- Hf$_{2}$Ir (Fd$\bar{3}$m): r2SCAN ρ 15.51 g/cm³, energy relative to the most stable decomposition products 42 meV/atom, cohesive energy per atom 7.39 eV/atom, DOS(E$_{F}$) 0.87 per eV per atom
- Ca$_{3}$IrNaO$_{6}$ (R$\bar{3}$c): r2SCAN electron effective mass m* 6.50 m₀
- CdMgP$_{4}$Si$_{2}$ (I$\bar{4}$), temperature: 300: HSE06 maximum directional lattice thermal conductivity κ$_{lat}$ at room temperature (BTE with HSE06 force constants) 14.73 W/(m K), mean lattice contribution to the thermal conductivity at room temperature with all elements monoisotopic (Boltzmann equation, HSE06) 14.56 W/(m K), four-phonon scattering fraction for heat-carrying phonons at room temperature (BTE, HSE06) 6.7 %, Λ at κ$_{cum}$/κ$_{L}$ = 0.5 (HSE06 phonon BTE, 300 K) 300.3 nm, a-axis lattice thermal conductivity at room temperature (BTE, HSE06) 14.73 W/(m K), κ$_{L}$ along b at room temperature (BTE, HSE06) 14.73 W/(m K)
- In$_{6}$P$_{5}$Sb (P3m1): r2SCAN a-axis length 4.239 angstrom, lattice parameter c 21.00 angstrom, ρ 4.907 g/cm³, mean nearest-neighbor separation 2.581 angstrom
- a-Al$_{42.86}$N$_{14.29}$O$_{42.86}$, Li interstitial defect, site average, Fermi energy at the valence-band edge, relative to body-centred cubic lithium: r2SCAN (remark: the same calculation in HSE06 failed its lab check in oxides; a learned potential made the glass) ΔH$_{f}$ of the defect, charge state +1 -3.08 eV, ΔH$_{f}$ of the defect, charge state 0 0.74 eV
- Hf2CrMn (Fm-3m), -3% uniaxial strain along [111]: LDA mean atomic volume 15 Å3/atom
- MgV3O7 (Pnma): HSE06 computed band gap 3.8 eV
- La6BO6N3 (Cmcm), holes: HSE06 with spin–orbit coupling thermopower S with 1e+18 carriers/cm³ at 600 K 711 uV/K, thermopower S with 1e+19 carriers/cm³ at 600 K 512 uV/K, thermopower S with 1e+20 carriers/cm³ at 600 K 313 uV/K, thermopower S with 1e+21 carriers/cm³ at 600 K 103 uV/K
- KO$_{12}$P$_{4}$Pr (P2$_{1}$): r2SCAN square of the largest thickness-shear coupling factor k 1.3 %, thin-film piezo coefficient e31f (max.) 0.22 C/m2, max. energy harvesting FoM 0.81 GPa
- ReH$_{7}$C$_{2}$O$_{5}$ (P$\bar{1}$): r²SCAN+rVV10 E$_{form}$ -0.8 eV/atom
- CoPtSi (F$\bar{4}$3m), fixed PtPdSi cell: LDA density of states within about 0.2 eV of the Fermi energy 0.650 states/eV per atom, mean carrier speed at the Fermi energy 4.632 10⁵ m/s, largest atomic spin magnetic moment 0.000 Bohr magnetons
- AuCoO$_{2}$ (R$\bar{3}$m), (11$\bar{2}$0) slab, film 7.2 angstroms in thickness: HISS surface electron affinity 3.9 eV
- AsGaMgO (Pca2$_{1}$): PBEsol E$_{form}$ -1.3 eV/atom
- Cu$_{3}$F$_{8}$Ti (C222): r²SCAN+U ρ 3.92 g/cm³
- Al$_{2}$PdSrZn (I4mm): HSE06 lowest zone-centre optic mode frequency (negative when imaginary) 96.47 cm⁻¹
- LuGe2 (Cmcm): r2SCAN mean Lu Bader volume 14.8 Å³, mean Ge Bader volume 22.5 Å³
- Ca$_{3}$BiN(110) (Pm$\bar{3}$m) grown on La$_{2}$SiO$_{5}$(100) (P2$_{1}$/c): r²SCAN+rVV10 with HSE06 band edges valence band offset (Ca$_{3}$BiN relative to La$_{2}$SiO$_{5}$) 4.35 eV, conduction band offset (Ca$_{3}$BiN relative to La$_{2}$SiO$_{5}$) -1.19 eV
- MoNi9Ge2 (P4/mmm): r2SCAN EFG V$_{zz}$ (Mo) 5.65 ×10²¹ V/m², η$_{Q}$(Mo) 0.00, magnitude of the Mo quadrupole coupling constant 3.01 MHz, position of the highest-frequency peak in the molybdenum NQR spectrum 0.902 MHz, EFG V$_{zz}$ (Ge) 0.85 ×10²¹ V/m², η$_{Q}$(Ge) 0.00
- Li$_{5}$O$_{6}$Re (C2/m), substitutional Mg impurity at the Li site, 4g (0, 0.32, 0): r²SCAN with HSE06 band edges (remark: further charges may be stable; Its formation energy is below zero at every Fermi level, so either the crystal takes up this defect in bulk, or a competing phase that would limit it isn't listed) FWHM at room temperature of the luminescence from hole capture by a centre of charge 0 0.66 eV
- AmO$_{7}$Si$_{2}$V (C2): r²SCAN+U shifted to the HSE06 gap direct absorption edge (α = 1 μm⁻¹) 2.96 eV, computed E$_{onset}$ − E$_{g}$ 0.09 eV, direct absorption edge (α = 10 μm⁻¹) 3.53 eV, direct optical absorption coefficient α at λ = 589 nm 0.00 per μm, maximum theoretical PV efficiency for a 0.5-micrometer-thick absorber (direct absorption only) 4.4 %
- La2Ir2Al (Cmce): r2SCAN mean atomic volume 22 Å3/atom
- Sc2NiSi (Fm-3m), (210) surface, no spin: r²SCAN+rVV10 (remark: perhaps lowered by a distortion) surface energy γ 1.6 J/m²
- delafossite copper scandium oxide (R$\bar{3}$m), temperature: 300: r2SCAN lattice thermal conductivity along the c axis at room temperature (BTE, r2SCAN) 29.09 W/(m K)
- cubic perovskite rubidium magnesium trifluoride (Pm$\bar{3}$m): r2SCAN d$_{NN}$(Mg–F) 2.03 angstrom, d$_{NN}$(Rb–F) 2.87 angstrom